Compound & Symmetry & Case & Theory & Remark & Result & measured \\
\hline
Al3 In1 N4 & Cm & XPS N 1s signal, reference: TiN, in space group 225 & DFT-r2SCAN & - & BE relative to the VBM 395.20 eV; XPS chemical shift -1.97 eV; initial-state contribution to the binding energy shift -3.16 eV; final-state contribution to the core-level shift 1.19 eV & - \\
PKU-5 (Al4B6O15) & - & at 300 K & DFT-r2SCAN & - & median phonon mean free path for heat conduction 78 nm; median v$_g$ (heat carriers) 4.8 km s⁻¹; median heat-carrier lifetime 14 ps & - \\
Ge1 O5 Sr3 & P$\bar{4}$3m & P = 5 GPa & DFT-PBEsol & - & lowest optical-branch frequency at the BZ center (negative for an imaginary mode) 76.19 cm^-1 & - \\
Co4 Mo1 Ta1 & P$\bar{3}$m1 & - & DFT-r2SCAN & - & mass per unit volume 11.3 g/cm3 & - \\
Cd1 Cl3 Fr1 & Pm$\bar{3}$m & +2.25% [110]/[001] shear strain & DFT-r2SCAN & - & computed VBM–CBM gap 2.44 eV & - \\
α-moly disilicide & - & - & DFT-r2SCAN & - & elastic compliance sum S$_{11}$ + S$_{12}$ at 0 K 2.04 1/TPa; compliance coefficient S13 (0 K) -0.35 1/TPa; compliance coefficient S33 (0 K) 2.02 1/TPa & - \\
Ac1 O6 Pu1 Zn1 & P312 & - & DFT-r2SCAN & - & net magnetization 0.086 T & - \\
Au2 Ba8 In1 Pt1 & P2/m & - & DFT-r2SCAN & - & In NQR frequency ν$_{NQR}$ (highest line) 26.6 MHz & - \\
Br5 Ce2 & P2$_1$/m & - & r²SCAN+U & - & bulk modulus B 21 GPa & - \\
Ag2ZnSiS4 & Pc & +1.5% uniaxial strain along [001] & PBEsol+D3 & - & computed minimum vertical band gap 1.964 eV & unstrained Ag2ZnSiS4 (Pc): optical gap = 3.28 eV \\
Cr1 Cs1 F6 In2 & Pnnm & - & r²SCAN+U & - & VB effective density of states at 300 K 3.5e+20 per cm³; VB1–VB2 splitting in the spin channel of the VBM 0.00 eV; absolute energy difference between the majority- and minority-spin VBMs 0.05 eV & - \\
F1 La3 O4 & R$\bar{3}$m & - & DFT-r2SCAN & - & mean atomic volume 19.8 A^3/atom & - \\
VS$_2$ (vanadium(IV) sulfide) & P4$_2$/mnm & - & DFT-HSE06 & - & mean atomic volume 16.9 A^3/atom & - \\
Li4 Nb1 O6 Rh1 & C2 & - & DFT-r2SCAN & - & first-neighbor distance r(Nb–O) 2.00 Å; first-neighbor distance r(Rh–O) 2.06 Å; first-neighbor distance r(Li–O) 2.08 Å & - \\
Cu4 K2 S3 & C2/m & neutral V$_\text{Cu}$ center & DFT-r2SCAN & - & change in total cell magnetization due to one vacancy 0.00 μ_B & - \\
amorphous 25.2Al$_2$O$_3$-7.3Nb$_2$O$_5$-67.5TeO$_2$ (mol%) & - & - & r²SCAN+rVV10 & a learned potential made the glass & dens. 4.69 g/cm3 & - \\
Np1 O8 Rb3 Y3 & R$\bar{3}$m & - & DFT-r2SCAN & - & net magnetization 0.13 T & - \\
Ag1 At1 Te1 & C2/m & - & r²SCAN+rVV10 & - & electron effective mass 0.16 mₑ & - \\
As7 Ga8 N1 & F$\bar{4}$3m & free carriers (electrons) & r²SCAN+SOC & The undoped crystal's own electrons and holes change the coefficient by 10 μV/K or more up to 10²⁰ per cm³ at 300 K, up to 10²⁰ at 600 K and up to 10²⁰ at 900 K, and the second set's often at heavier doping and lower temperature too. Those values, of which some even have their sign reversed, hang on the overlap, and on giving electrons and holes the same relaxation time. r2SCAN can close a real gap. HSE06 gives these bands no gap & (PF/τ)_max (300 K) 4.3 ×10¹⁰ W/(m K² s); (PF/τ)_max (600 K) 5.5 ×10¹⁰ W/(m K² s); (PF/τ)_max (900 K) 8.4 ×10¹⁰ W/(m K² s) & - \\
Ir1 Rh1 Si2 Y2 & Pmc2$_1$ & - & DFT-r2SCAN & - & interband ε$_2$ at 0.5 eV 32; interband ε$_2$ at 0.75 eV 24; interband ε$_2$ at 1 eV 28; interband ε$_2$ at 1.25 eV 24; interband ε$_2$ at 1.5 eV 18; interband ε$_2$ at 2 eV 13 & - \\
tetragonal TiAl(110) on top of cubic LaAlO$_3$(110) & - & - & r²SCAN+rVV10 & - & shortest interfacial contact distance 1.89 Å; dipole-induced potential shift at the interface 0.75 eV & - \\
B1 Ir3 & P6$_3$/mmc & (10$\bar{1}$1) surface plane & DFT-r2SCAN & - & E$_{surf}$ 2.28 J m-2 & - \\
FrAlTe2 & P63/mmc & - & DFT-HSE06 & - & heat of formation -0.70 eV per atom & - \\
CrPSe2S2 & C2/m & - & DFT-HSE06 & - & computed bandgap in the monolayer limit 1.70 eV & - \\